First-principles data

r²SCAN with HSE06 band edges run on Li2Ti6O13 [C2/m, monoclinic], C(O) defect, 4i, frac. coords. 0.3 0 0.57, growth conditions minimizing the defect's E_form (remark: further charges may be stable) finished: charge-state -2 formation energy (E_F at the VB maximum) = 10.40 eV
r2SCAN run on Ca8Pt2Ga [C2/m] finished: volume = 30.1 A^3/atom
r2SCAN run on LaSe on 6H-SiC(0001) finished: interfacial energy = 1.96 J/m2
HSE06 run on Nb8Ti [I4/mmm, tetragonal], -2.4% (100) biaxial strain finished: theoretical electronic band gap = 0.00 eV
r²SCAN+U run on CeB2O4F [Pbca] finished: shear modulus = 35.3 GPa, tensile modulus = 93.4 GPa, transverse contraction ratio = 0.32, mass per unit volume = 4.32 g/cm^3, bulk modulus of elasticity = 85.3 GPa, universal anisotropy factor A_U = 2.0
r²SCAN+rVV10 run on C16H15NO3 [P-1, triclinic] finished: ⟨V_Bader⟩(C) = 10.1 Å³, ⟨V_Bader⟩(H) = 6.3 Å³, ⟨V_Bader⟩(O) = 14.6 Å³, ⟨V_Bader⟩(N) = 16.5 Å³
DD-RSH-CAM run on BaSr3F8 [Pm-3m, cubic], vanadium-for-strontium substitution finished: (0/−1) thermodynamic transition level above the valence band edge = 10.58 eV, (0/−1) thermodynamic transition level below the conduction band edge = 1.90 eV, (−1/−3) thermodynamic transition level above the valence band edge = 11.78 eV, (−1/−3) thermodynamic transition level below the conduction band edge = 0.70 eV
vdW-DF3-opt2 run on NaZnPbSb [F-43m] finished: frequency of the lowest Γ-point optical mode (negative values denote imaginary frequencies) = 67.90 cm^-1
r2SCAN run on V3Si contact to ZnTe(110) finished: interfacial energy = 1.30 J/m2
r2SCAN run on Sr2ZnScO5 [Cmc2_1, orthorhombic] finished: absolute value of the nuclear quadrupole coupling constant of scandium = 16.0 MHz, highest Sc NQR frequency = 3.30 MHz
r2SCAN run on Hg2Zn2S3Te [R3m, rhombohedral], -1% (11-20) biaxial strain finished: volume = 24.5 A^3/atom
r2SCAN run on Er3Ni6Ga2 [Im-3m, cubic] (remark: metallic, and in good metals electrons carry most of the heat) finished: carrier thermal conductivity at 300 K according to the Wiedemann–Franz law = 8.3 W m⁻¹ K⁻¹, Pugh ratio (K/G) = 1.90, longitudinal wave speed c_L = 4.50 km/s, v_t = 2.50 km/s, average sound velocity = 2.79 km/s, Debye temperature (Θ_D) = 334 K, minimum lattice thermal conductivity κ_min = 0.86 W m⁻¹ K⁻¹